Computed values

Q: What does r2SCAN meta-GGA give for Sc3NiPd2 (P4/mmm)?
A: The shear modulus is 43.3 GPa, the Young's modulus is 116 GPa, the Poisson ratio is 0.34, the density is 6.57 g/cm³, the hydrostatic bulk modulus is 119 GPa and the universal anisotropy index is 0.03.

Task: estimate the r²SCAN+rVV10 result for Y₅C₂Te₃ (P6₃/mmc, #194).
Answer: shear modulus 57 GPa and Young's modulus 141 GPa

Task: estimate the r²SCAN+rVV10 result for C₂₄H₂₀BCs (I4̄2m, #121).
Answer: shear modulus 4.1 GPa, Young's modulus 10.6 GPa, Poisson ratio 0.30, density 1.49 g/cm³, hydrostatic bulk modulus 8.8 GPa and universal anisotropy index 2.1

Q: What does r2SCAN meta-GGA give for Ca₂PdGa₃ (Cm, #8)?
A: The shear modulus is 34.4 GPa, the Young's modulus is 87.5 GPa, the Poisson ratio is 0.27, the density is 5.30 g/cm³, the hydrostatic bulk modulus is 63.0 GPa and the universal anisotropy index is 0.48.